DFT results

triclinic PdSe2S2 (P-1) / DFT-r2SCAN / interband imaginary permittivity ε″ at 0.5 eV: 45 / interband imaginary permittivity ε″ at 0.75 eV: 44 / interband imaginary permittivity ε″ at 1 eV: 24 / interband imaginary permittivity ε″ at 1.25 eV: 14 / interband imaginary permittivity ε″ at 1.5 eV: 13 / interband imaginary permittivity ε″ at 2 eV: 8.6
cubic AgRh4Y (F-43m) / DFT-r2SCAN / interband imaginary permittivity ε″ at 3 eV: 14 / interband imaginary permittivity ε″ at 5 eV: 7.8
tetragonal AlGa5Zn (P4/mmm) / DFT-r2SCAN / interband imaginary permittivity ε″ at 0.5 eV: 156 / interband imaginary permittivity ε″ at 0.75 eV: 82 / interband imaginary permittivity ε″ at 1 eV: 80 / interband imaginary permittivity ε″ at 1.25 eV: 62 / interband imaginary permittivity ε″ at 1.5 eV: 66 / interband imaginary permittivity ε″ at 2 eV: 32
Ba2Au6GeSb (C2/m) / DFT-r2SCAN / interband imaginary permittivity ε″ at 3 eV: 8.5 / interband imaginary permittivity ε″ at 5 eV: 4.9